Computed values

orthorhombic Ta3TiSi8 in C222
functional: SCAN
remark: doubtful: it includes the strain energy of another functional's geometry
mixing energy relative to TiSi2 and TaSi2 in the Fddd structure: -8.461 meV per atom